First-principles data

According to DFT (r2SCAN), the (10-10) hexagonal InSn4 surface [P6/mmm] has a work function Φ of 4.13 eV.